DFT results

Sr3Mn2WO9 (space group P-3m1, #164) by r2SCAN+U → charge-current spin polarization P_j 100 %
KEu2Cl6 (space group P-31m, #162) by r2SCAN+rVV10 → charge-current spin polarization P_j 100 %